## MgBaO2 (P4/nmm, no. 129), substitutional Mn on the Mg site (Mn_{Mg})
r2SCAN with HSE06 band edges results
(+3/+2) defect level below the bottom of the conduction band: 3.91 eV
(+2/+1) defect level above the top of the valence band: 1.59 eV
(+2/+1) defect level below the bottom of the conduction band: 2.60 eV
(+1/0) defect level above the top of the valence band: 3.00 eV
(+1/0) defect level below the bottom of the conduction band: 1.19 eV